Computed values

r²SCAN run on Li2O6SbTa in R3 finished: Ta-site Vzz = -2.35 ×10²¹ V/m², ηQ(Ta) = 0.00, size of the Ta NMR quadrupolar coupling CQ = 180 MHz, frequency of the uppermost Ta NQR line = 38.6 MHz, Sb-site Vzz = -0.096 ×10²¹ V/m², ηQ(Sb) = 0.00
r²SCAN run on IrScZn2 in I4/mmm finished: Sc-site Vzz = 6.13 ×10²¹ V/m², ηQ(Sc) = 0.00, size of the Sc NMR quadrupolar coupling CQ = 32.6 MHz, frequency of the uppermost Sc NQR line = 6.99 MHz, Zn-site Vzz = -4.90 ×10²¹ V/m², ηQ(Zn) = 0.00
r²SCAN run on CuIrRhTi in Pmmm finished: Cu-site Vzz = -1.73 ×10²¹ V/m², ηQ(Cu) = 0.50, size of the Cu NMR quadrupolar coupling CQ = 9.20 MHz, frequency of the uppermost Cu NQR line = 4.79 MHz
r²SCAN+rVV10 run on AsCuPSr2 in Pmmn finished: P-site Vzz = -2.71 ×10²¹ V/m², ηQ(P) = 0.64
r²SCAN run on Co2SnY2 in C2/c finished: Y-site Vzz = 4.88 ×10²¹ V/m², ηQ(Y) = 0.93, Co-site Vzz = 2.76 ×10²¹ V/m², ηQ(Co) = 0.73, size of the Co NMR quadrupolar coupling CQ = 28.1 MHz, frequency of the uppermost Co NQR line = 5.68 MHz
r²SCAN run on Mg2Nb2Ir3 in R-3m finished: Mg-site Vzz = -1.39 ×10²¹ V/m², ηQ(Mg) = 0.00, size of the Mg NMR quadrupolar coupling CQ = 6.71 MHz, frequency of the uppermost Mg NQR line = 2.01 MHz, Nb-site Vzz = 11.2 ×10²¹ V/m², ηQ(Nb) = 0.00
r²SCAN run on AcO6ScTe in P312 finished: Sc-site Vzz = 2.53 ×10²¹ V/m², ηQ(Sc) = 0.00, size of the Sc NMR quadrupolar coupling CQ = 13.5 MHz, frequency of the uppermost Sc NQR line = 2.89 MHz, Ac-site Vzz = -18.3 ×10²¹ V/m², ηQ(Ac) = 0.00
r²SCAN run on F4H2KTl in I422 finished: K-site Vzz = -0.44 ×10²¹ V/m², ηQ(K) = 0.00, size of the K NMR quadrupolar coupling CQ = 0.640 MHz, frequency of the uppermost K NQR line = 0.320 MHz, Tl-site Vzz = -1.95 ×10²¹ V/m², ηQ(Tl) = 0.00
r²SCAN run on Sr2NiAuN in P4/mmm finished: Sr-site Vzz = -12.3 ×10²¹ V/m², ηQ(Sr) = 0.38, size of the Sr NMR quadrupolar coupling CQ = 90.4 MHz, frequency of the uppermost Sr NQR line = 14.9 MHz, Ni-site Vzz = -1.60 ×10²¹ V/m², ηQ(Ni) = 0.00
r²SCAN+rVV10 run on C30H36Br2N2O4 in P-1 finished: N-site Vzz = -6.19 ×10²¹ V/m², ηQ(N) = 0.07, size of the N NMR quadrupolar coupling CQ = 3.06 MHz, frequency of the uppermost N NQR line = 2.35 MHz, Br-site Vzz = 79.7 ×10²¹ V/m², ηQ(Br) = 0.29
r²SCAN+rVV10 run on CsSb2 in C2/m finished: Cs-site Vzz = -7.19 ×10²¹ V/m², ηQ(Cs) = 0.82, size of the Cs NMR quadrupolar coupling CQ = 0.596 MHz, frequency of the uppermost Cs NQR line = 0.119 MHz
r²SCAN+rVV10 run on S3SeSn2 in R-3m finished: Se-site Vzz = -6.65 ×10²¹ V/m², ηQ(Se) = 0.00, S-site Vzz = -5.45 ×10²¹ V/m², ηQ(S) = 0.18, size of the S NMR quadrupolar coupling CQ = 9.15 MHz, frequency of the uppermost S NQR line = 4.60 MHz
r²SCAN run on B2CoN2RhY2 in P-4m2 finished: N-site Vzz = 0.18 ×10²¹ V/m², ηQ(N) = 0.88, size of the N NMR quadrupolar coupling CQ = 0.091 MHz, frequency of the uppermost N NQR line = 0.089 MHz
r²SCAN run on AgF6Se in Fm-3m finished: Ag-site Vzz = 0.00 ×10²¹ V/m², Se-site Vzz = 0.00 ×10²¹ V/m², F-site Vzz = 22.1 ×10²¹ V/m², ηQ(F) = 0.00
r²SCAN+rVV10 run on BaBi2MgZn in P3m1 finished: Ba-site Vzz = -2.02 ×10²¹ V/m², ηQ(Ba) = 0.00, size of the Ba NMR quadrupolar coupling CQ = 11.5 MHz, frequency of the uppermost Ba NQR line = 5.77 MHz, Mg-site Vzz = -0.13 ×10²¹ V/m², ηQ(Mg) = 0.00
r²SCAN+U run on BiFeO3 (bismuth ferrite) in R3m finished: Bi-site Vzz = -64.2 ×10²¹ V/m², ηQ(Bi) = 0.00, size of the Bi NMR quadrupolar coupling CQ = 655 MHz, frequency of the uppermost Bi NQR line = 109 MHz, Fe-site Vzz = 2.79 ×10²¹ V/m², ηQ(Fe) = 0.00